Computed values

formula; symmetry; method; total spin moment per formula unit [μB]
trigonal CoBaO2; P3_121, No. 152; DFT-r2SCAN; 0.00